Formula & Symmetry & Method & Result \\
\hline
orthorhombic AlGa3AsP3 & No. 25 & HSE06 & conventional cell volume (8 atoms) 168.2 Å³ \\
wurtzite CdS & No. 186 & PBEsol & conventional cell volume (Z = 2) 98.45 Å³ \\
tetragonal Sn2ScNaO6 & No. 121 & SevenNet-l3i5 (machine-learned potential) & conventional cell volume (Z = 2) 248.5 Å³ \\
rhombohedral ordered In0.75Ga0.25P & No. 160 & PBEsol & conventional cell volume (hexagonal axes) 577.5 Å³; number of atoms in the cell 24 \\
tetragonal PtMgTeO6 & No. 102 & HSE06 & conventional cell volume (Z = 2) 193.5 Å³ \\
InGa7Se7S & P3m1 & PBE+D3(BJ) & conventional cell volume 395.3 Å³; number of formula units Z 1 \\
aragonite-type PbCO3 & - & r2SCAN & conventional cell volume 269.8 Å³; number of atoms in the cell 20 \\
trigonal NiMnSb2 & No. 164 & r2SCAN & conventional cell volume (Z = 1) 77.24 Å³; volume per atom 19.31 Å³ \\
NaScTi2O6 & R3 & PBEsol & conventional cell volume (hexagonal axes, 30 atoms) 325.4 Å³ \\
Lu8Os3O12F24 & P-4m2 & r2SCAN & conventional cell volume (Z = 1) 779.7 Å³; volume per atom 16.59 Å³ \\
monoclinic Ni3WP4 & No. 14 & r²SCAN+rVV10 & conventional cell volume (Z = 8) 821.8 Å³ \\
hexagonal CdCsP & No. 194 & r2SCAN & conventional cell volume 196.7 Å³; number of atoms in the cell 6; volume per atom 32.78 Å³ \\
HfZr2S6 & Immm & PBEsol & conventional cell volume (18 atoms) 353.1 Å³; volume per atom 19.61 Å³ \\
hexagonal Hg7MoP12N & No. 173 & r²SCAN+rVV10 & conventional cell volume 875.3 Å³; number of formula units Z 2 \\
hexagonal RhLi & No. 187 & SevenNet-l3i5 (machine-learned potential) & conventional cell volume (2 atoms) 27.15 Å³ \\
monoclinic In2Ru8Sc5Hf & No. 10 & r2SCAN & conventional cell volume 261.9 Å³; number of atoms in the cell 16 \\
NbB3 & R-3m & vdW-DF3-opt2 & conventional cell volume (hexagonal axes) 236.7 Å³; number of atoms in the cell 24 \\
trigonal CaI2 & No. 164 & PBEsol & conventional cell volume (3 atoms) 120.8 Å³ \\
La2AuIn3 & Pmm2 & r2SCAN & conventional cell volume (6 atoms) 163.9 Å³ \\
Tm2Mo2C3 & C2/m & r2SCAN & conventional cell volume (14 atoms) 199.9 Å³; volume per atom 14.28 Å³ \\
monoclinic ScNa3O3 & No. 12 & r2SCAN & conventional cell volume (Z = 4) 416.9 Å³ \\
cubic GaTa4Se4S4 & No. 216 & MS1 & conventional cell volume (52 atoms) 1101 Å³; volume per atom 21.18 Å³ \\
trigonal CuAgIrMo & No. 156 & MACE-MPA-0 (machine-learned potential) & conventional cell volume (Z = 1) 60.73 Å³; volume per atom 15.18 Å³ \\
orthorhombic Nb2Ti & No. 65 & PET-MAD-S 1.6 (machine-learned potential) & conventional cell volume 213.7 Å³; number of formula units Z 4; volume per atom 17.81 Å³ \\